Computed values

We ran r2SCAN on the (0001) surface of Co3In2S2 (R-3m) (ending in half a plane of In over S) and found that its mean tensile surface stress (τ$_{11}$ + τ$_{22}$)/2 is 0.7 N/m.
We ran r2SCAN on a hexagonal InTi$_{4}$N$_{3}$(0001) slab (P6$_{3}$/mmc, hexagonal) (outermost layer half a plane of In, subsurface Ti) and found that its mean tensile surface stress (τ$_{11}$ + τ$_{22}$)/2 is 4.0 N/m.
When a tetragonal Pt$_{2}$CuZn(0 0 1) slab (I4/mmm, tetragonal) (outermost layer half a plane of CuZn, subsurface 2 Pt) is calculated with r2SCAN, the mean tensile surface stress (τ$_{11}$ + τ$_{22}$)/2 is 1.0 N/m.
We ran r2SCAN on a rhombohedral Cr$_{3}$N$_{2}$(10-10) slab (R-3c, rhombohedral) (outermost layer half a plane of Cr$_{3}$N$_{2}$, subsurface Cr$_{3}$N$_{2}$) and found that its mean tensile surface stress (τ$_{11}$ + τ$_{22}$)/2 is 0.3 N/m.
We ran r2SCAN on an orthorhombic CuRhSiS$_{4}$(1 0 1) slab (Imma, orthorhombic) (outermost layer half a plane of Si, subsurface Cu) and found that its mean tensile surface stress (τ$_{11}$ + τ$_{22}$)/2 is -0.1 N/m.
We ran r2SCAN on a tetragonal AgZn$_{2}$AlSe$_{4}$(0 0 1) slab (I-42m, tetragonal) (outermost layer half a plane of Zn, subsurface 2 Se) and found that its mean tensile surface stress (τ$_{11}$ + τ$_{22}$)/2 is -0.1 N/m.
When a tetragonal LaSbTe(0 0 1) slab (P4/nmm, tetragonal) (outermost layer Te, subsurface La) is calculated with r²SCAN+rVV10, the mean tensile surface stress (τ$_{11}$ + τ$_{22}$)/2 is 1.8 N/m.
When a monoclinic diantimony pentoxide(1 1 0) slab (C2/c, monoclinic) (outermost layer O, subsurface SbO) is calculated with r2SCAN, the mean tensile surface stress (τ$_{11}$ + τ$_{22}$)/2 is 0.6 N/m.